Simulation summary

Crystal & Space group & Theory & Remark & Effective mass of electrons [m_0] \\
\hline
BiSbS2I2 & Pmn2_1 & rev-vdW-DF2 & - & 0.33 \\
Y2NbVO8 & I-4 & r2SCAN meta-GGA & doubtful & 3.48 \\
Ga2Al2Sb2O9 & Pbam & r2SCAN meta-GGA & - & 0.65 \\
CsTiSe2 & C2/c & r²SCAN+rVV10 & doubtful & 1.79 \\
Ag2USb2S6 & C2/m & r2SCAN meta-GGA & - & 11.00 \\
RbPtPaTe3 & Cmcm & r²SCAN+rVV10 & - & 18.00 \\
NaPb2AlF8 & P-1 & r2SCAN meta-GGA & - & 0.92 \\
Cu2MgGeS2Te2 & Fmm2 & r2SCAN meta-GGA & doubtful & 0.42 \\
KFeO3 & R-3 & r2SCAN meta-GGA & - & 5.02 \\
CdGa4P4Se & Cm & HSE06 hybrid DFT & - & 0.14 \\
RbYSi2O6 & C2/c & r2SCAN meta-GGA & - & 0.56 \\
Tl3Ho2ScSe6 & C2/m & r²SCAN+rVV10 & - & 0.98 \\
CaLa2IrO6 & P2_1/c & r2SCAN meta-GGA & - & 7.40 \\
CsTl4Br5 & Immm & r²SCAN+rVV10 & - & 0.54 \\
Rb6Te5Se & P31m & vdW-DF2 & - & 0.28 \\
V3(PO4)2 & P-1 & r²SCAN+U & - & 4.90 \\